GeB4O7 (Pmn21)
functional: DFT-r2SCAN
electron density-of-states effective mass: 0.90 mₑ
effective DOS N_c (T = 300 K): 2.1e+19 cm⁻³
gap to the next-higher conduction band: 0.54 eV
effective mass of holes: 2.1 mₑ
valence band DOS mass: 2.0 mₑ
effective DOS N_v (T = 300 K): 7e+19 cm⁻³

CuScTe2 (P3m1)
functional: r2SCAN+rVV10
electron density-of-states effective mass: 1.9 mₑ
effective DOS N_c (T = 300 K): 6.6e+19 cm⁻³
gap to the next-higher conduction band: 1.10 eV
effective mass of holes: 0.37 mₑ
valence band DOS mass: 1.1 mₑ
effective DOS N_v (T = 300 K): 3e+19 cm⁻³

K3MnN3 (C2/m)
functional: DFT-r2SCAN
electron density-of-states effective mass: 3.4 mₑ
effective DOS N_c (T = 300 K): 1.6e+20 cm⁻³
gap to the next-higher conduction band: 0.35 eV
effective mass of holes: 8.5 mₑ
valence band DOS mass: 11 mₑ
effective DOS N_v (T = 300 K): 9.3e+20 cm⁻³

ZnNiVO4 (C2221)
functional: r2SCAN+U
electron density-of-states effective mass: 20 mₑ
effective DOS N_c (T = 300 K): 2.3e+21 cm⁻³
energy separation to the next conduction band of the same spin: 0.00 eV
effective mass of holes: 12 mₑ
valence band DOS mass: 9.7 mₑ
effective DOS N_v (T = 300 K): 7.6e+20 cm⁻³

RbTiI3 (P1)
functional: r2SCAN+U+rVV10
electron density-of-states effective mass: 14 mₑ
effective DOS N_c (T = 300 K): 1.3e+21 cm⁻³
energy separation to the next conduction band of the same spin: 0.01 eV
ΔE from CBM to opposite-spin CBM: 0.00 eV
effective mass of holes: 6.0 mₑ
valence band DOS mass: 6.9 mₑ

Mn2GeCl6 (C2/m)
functional: r2SCAN+U+rVV10
electron density-of-states effective mass: 5.7 mₑ
effective DOS N_c (T = 300 K): 3.4e+20 cm⁻³
energy separation to the next conduction band of the same spin: 0.00 eV
effective mass of holes: 3.2 mₑ
valence band DOS mass: 10 mₑ
effective DOS N_v (T = 300 K): 8.2e+20 cm⁻³

Fr2AgF6 (I4/mmm)
functional: DFT-r2SCAN
electron density-of-states effective mass: 8.5 mₑ
effective DOS N_c (T = 300 K): 6.2e+20 cm⁻³
energy separation to the next conduction band of the same spin: 0.35 eV
valence band DOS mass: 30 mₑ
effective DOS N_v (T = 300 K): 4.1e+21 cm⁻³
separation of the two highest valence bands in the VBM spin channel: 0.99 eV

Cu2InAlS4 (I-42m)
functional: DFT-r2SCAN
electron density-of-states effective mass: 0.21 mₑ
effective DOS N_c (T = 300 K): 2.4e+18 cm⁻³
gap to the next-higher conduction band: 1.25 eV
effective mass of holes: 1.0 mₑ
valence band DOS mass: 2.0 mₑ
effective DOS N_v (T = 300 K): 7e+19 cm⁻³

DyHoO2Te (P21/m)
functional: DFT-r2SCAN
electron density-of-states effective mass: 1.1 mₑ
effective DOS N_c (T = 300 K): 2.9e+19 cm⁻³
gap to the next-higher conduction band: 0.00 eV
effective mass of holes: 0.57 mₑ
valence band DOS mass: 2.1 mₑ
effective DOS N_v (T = 300 K): 7.6e+19 cm⁻³

LaMgAuTe3 (P21/m)
functional: r2SCAN+rVV10
electron density-of-states effective mass: 0.54 mₑ
effective DOS N_c (T = 300 K): 9.8e+18 cm⁻³
gap to the next-higher conduction band: 0.66 eV
effective mass of holes: 0.32 mₑ
valence band DOS mass: 0.56 mₑ
effective DOS N_v (T = 300 K): 1.1e+19 cm⁻³

vacancy-ordered double perovskite K2TiCl6
functional: r2SCAN+rVV10
electron density-of-states effective mass: 10 mₑ
effective DOS N_c (T = 300 K): 8.2e+20 cm⁻³
gap to the next-higher conduction band: 0.00 eV
effective mass of holes: 1.8 mₑ
valence band DOS mass: 7.0 mₑ
effective DOS N_v (T = 300 K): 4.7e+20 cm⁻³

Ca3SbP (R3c)
functional: r2SCAN+rVV10
electron density-of-states effective mass: 4.1 mₑ
effective DOS N_c (T = 300 K): 2.1e+20 cm⁻³
gap to the next-higher conduction band: 0.00 eV
effective mass of holes: 0.54 mₑ
valence band DOS mass: 0.94 mₑ
effective DOS N_v (T = 300 K): 2.3e+19 cm⁻³

C12H17NS (P21)
functional: r2SCAN+rVV10
electron density-of-states effective mass: 7.4 mₑ
effective DOS N_c (T = 300 K): 5e+20 cm⁻³
gap to the next-higher conduction band: 0.00 eV
effective mass of holes: 5.1 mₑ
valence band DOS mass: 11 mₑ
effective DOS N_v (T = 300 K): 9.4e+20 cm⁻³

chalcopyrite CuAlS2
functional: DFT-r2SCAN
electron density-of-states effective mass: 0.54 mₑ
effective DOS N_c (T = 300 K): 1e+19 cm⁻³
gap to the next-higher conduction band: 0.02 eV
effective mass of holes: 1.5 mₑ
valence band DOS mass: 1.5 mₑ
effective DOS N_v (T = 300 K): 4.4e+19 cm⁻³
experimental value: hole mass 1.1 m_e (single crystal, heavy holes, topmost valence band V1, from exciton translation mass 1.0-1.3, exciton reflectivity analysis)

Cs3CeSb2Te6 (C2/m)
functional: r2SCAN+rVV10
electron density-of-states effective mass: 3.1 mₑ
effective DOS N_c (T = 300 K): 1.3e+20 cm⁻³
energy separation to the next conduction band of the same spin: 0.00 eV
valence band DOS mass: 18 mₑ
effective DOS N_v (T = 300 K): 2e+21 cm⁻³
separation of the two highest valence bands in the VBM spin channel: 0.69 eV

Ca3V2O8 (C2/m)
functional: DFT-r2SCAN
electron density-of-states effective mass: 3.8 mₑ
effective DOS N_c (T = 300 K): 1.8e+20 cm⁻³
gap to the next-higher conduction band: 0.28 eV
effective mass of holes: 3.2 mₑ
valence band DOS mass: 5.5 mₑ
effective DOS N_v (T = 300 K): 3.2e+20 cm⁻³